First-principles data

triclinic C5H12MgN2O9 (space group P-1) by r2SCAN+rVV10 => conventional cell volume (Z = 2) 498.8 Å³
orthorhombic BaOSZn (space group Cmcm) by r²SCAN => unit cell volume (Z = 4) 312.5 Å³
orthorhombic Cl2Cr (space group Pnnm) by PBE+D3 (remark: D3 may have made this false) => unit cell volume 128.5 Å³, number of formula units Z 2
Sr2CoAl (space group R3m) by N12 => conventional cell volume (hexagonal axes) 363.0 Å³, number of formula units Z 3
hexagonal AuRbTe (space group P63/mmc) by PBE => unit-cell volume 211.5 Å³, number of atoms in the cell 6, volume per atom 35.25 Å³
tetragonal Ge3Si2Sn (space group I-4m2) by PBEsol => unit-cell volume (12 atoms) 281.4 Å³
tetragonal C5Hf3Zr2 (space group I4/mmm) by SevenNet-0 (machine-learned potential) => cell volume 256.3 Å³, number of formula units Z 2
tetragonal BaNi2P4 by PBEsol => unit cell volume 240.5 Å³, number of atoms in the cell 14, volume per atom 17.18 Å³
Nb2Ti3N5 (space group P-6m2) by PET-OMat-S (machine-learned potential) => unit-cell volume (10 atoms) 103.7 Å³
tetragonal MgNiPtZn (space group I-4m2) by r²SCAN => conventional cell volume 109.4 Å³, number of atoms in the cell 8
BiFeSc2O6 (space group R3) by r2SCAN+U => unit-cell volume (hexagonal axes) 369.3 Å³, number of atoms in the cell 30
InAlO3 (space group Pmn21) by PBEsol => volume of the unit cell (Z = 2) 167.7 Å³, volume per atom 16.77 Å³